Within r2SCAN meta-GGA, the (010) surface of Cs2NaCo(CN)6 [P21/c] (ending in N over N, C and C) is found to have an occupied surface-state energy referenced to the valence band top of 0.52 eV and a mean tensile surface stress (τ11 + τ22)/2 of 0.0 N/m.

CuNi₄InSe₈ [#216] was studied in r2SCAN meta-GGA, where its mean Bader basin volume V_Bader of Cu equals 15.9 Å3, its mean Bader basin volume V_Bader of Ni equals 11.0 Å3, its mean Bader basin volume V_Bader of In equals 20.3 Å3 and its mean Bader basin volume V_Bader of Se equals 24.8 Å3.

Within r²SCAN+rVV10 with HSE06 band edges, a Si₃Ge (112) (P4̄m2) [diamond structure (110)]/YScO₃ (100) (Pnma) stack is found to have a hole barrier from Si₃Ge into YScO₃ of 3.64 eV and an electron barrier from YScO₃ into Si₃Ge of -1.83 eV.

delta-SrSiO₃ was studied in r2SCAN meta-GGA, where its elastic constant C44 equals 22.5 GPa, its elastic constant C55 equals 27.9 GPa, its elastic constant C66 equals 42.9 GPa, its elastic constant C14 equals -5.3 GPa, its elastic constant C15 equals 6.6 GPa and its elastic constant C16 equals -14.4 GPa.

Within DFT (PBEsol), NaV₂S₂O [#123] is found to have a volume of 16.2 Å³/atom.

Within r²SCAN+rVV10, C₁₀H₆N₂S₃ [#4] is found to have a mean net atomic charge of C from Bader analysis of 0.12 e, a mean net atomic charge of H from Bader analysis of 0.10 e, a mean net atomic charge of N from Bader analysis of -1.33 e and a mean net atomic charge of S from Bader analysis of 0.28 e.

Ba₂Al₇Ge [#115] was studied in r²SCAN+SOC, where its formation energy from the elements equals -0.29 eV atom⁻¹.

Within r2SCAN meta-GGA, LiCuIn₂Te₄ [#82] is found to have a G-modulus of 16 GPa and a Young's modulus of elasticity of 42 GPa.

Within r2SCAN meta-GGA, the (011̄2) surface of LuInO₃ [#148] is found to have a valence band maximum below the vacuum level of 5.44 eV.

Within PET-MAD-S 1.6 (machine-learned potential), MgVGe [P4/nmm] (at 4 GPa) (remark: without LO-TO splitting) is found to have a maximum zone-center phonon frequency (no LO-TO splitting) of 320 cm⁻¹.

MgIr2Zn3 [Cmmm] was studied in r2SCAN meta-GGA, where its real relative permittivity (n² − k²) at 633 nm equals -1.1 and its imaginary part of the dielectric constant at a wavelength of 633 nm equals 17.

Holes in NbO(AsO₄) [#85] was studied in HSE06+SOC, where its S (600 K, doping 1e+18 cm⁻³) equals 825 μV/K, its S (600 K, doping 1e+19 cm⁻³) equals 627 μV/K, its S (600 K, doping 1e+20 cm⁻³) equals 429 μV/K and its S (600 K, doping 1e+21 cm⁻³) equals 232 μV/K.

LaYAsS [#160] was studied in r²SCAN+rVV10, where its mean net atomic charge of La from Bader analysis equals 1.59 e, its mean net atomic charge of Y from Bader analysis equals 1.81 e, its mean net atomic charge of As from Bader analysis equals -1.84 e and its mean net atomic charge of S from Bader analysis equals -1.56 e.

Within HSE06 hybrid DFT, C₈H₂₀Ga₂O₂ [#2] is found to have a computed minimum direct band gap of 5.97 eV and a computed energy gap including spin-orbit interaction of 5.89 eV.

a GaN (110) (F4̄3m)/GaBO₃ (101̄1) (R3̄c) stack was studied in r²SCAN+rVV10 with HSE06 band edges, where its hole barrier from GaN into GaBO₃ equals 1.92 eV and its electron barrier from GaBO₃ into GaN equals -1.38 eV.

The (101) surface of Hf2Ti4In2C [I4/mmm] (9.8 Å film) was studied in DFT (PBEsol), where its computed Eg equals 0.00 eV.

Within vdW-DF, HfZrPt₂AlBi [#82] (remark: doubtful: it includes the strain energy of another functional's geometry) is found to have a formation energy from the elements of -0.83 eV atom⁻¹.

Mn₂Co₂₁B₆ [#225] (3 GPa) was studied in DFT (PBEsol), where its DOS within ~0.4 eV of EF equals 1.221 states/eV per atom, its spin polarisation near the Fermi level equals -17.19 % and its maximum atom-resolved spin moment equals 2.241 μ_B.

LaSb3O9 [Cmcm] was studied in r2SCAN meta-GGA, where its electron mass parallel to the a-axis equals 0.35 m0, its me*[010] equals 0.38 m0 and its electron effective mass along the c axis equals 0.40 m0.

Within r²SCAN+rVV10, CsLaPo₂ [#166] is found to have a CBM effective mass of 0.55 m0.

Ba₆SrCa₂Zn₃ [#35] (-1.5% equibiaxial strain in (001)) was studied in PET-MAD-S 1.6 (machine-learned potential), where its softest optical mode frequency at q = 0 (negative if unstable) equals 36.52 cm⁻¹.

K₂TeF₆ [#136] was studied in r2SCAN meta-GGA, where its DOS effective mass md* of the conduction band equals 12 m0, its Nc at 300 K equals 1.1e+21 per cm³, its energy separation between the two lowest conduction bands equals 0.00 eV, its effective mass of holes equals 12 m0, its valence-band density-of-states effective mass equals 20 m0 and its effective valence band density of states (300 K) equals 2.2e+21 per cm³.

La3CuAu2 [Cmmm] was studied in r2SCAN meta-GGA, where its volume equals 26.1 Å³/atom.

Within r2SCAN meta-GGA, Mg₃IrSi₃ [#12] is found to have an intraband plasma frequency of 4.01 eV, a square root of the mean-square Fermi velocity of 6.23 ×10⁵ m/s, a ρλ of 21.1 ×10⁻¹⁶ Ω m², a ħω_p,min of 2.88 eV, a largest principal plasma frequency of 5.48 eV and a best-axis ρλ of 12.4 ×10⁻¹⁶ Ω m².